First-principles data

- SrCa3Hf4O12 [Pm], holes: r²SCAN + spin-orbit coupling thermoelectric power at room temperature and a carrier density of 1e+18 cm⁻³ 649 μV/K, thermoelectric power at room temperature and a carrier density of 1e+19 cm⁻³ 452 μV/K, thermoelectric power at room temperature and a carrier density of 1e+20 cm⁻³ 268 μV/K, thermoelectric power at room temperature and a carrier density of 1e+21 cm⁻³ 124 μV/K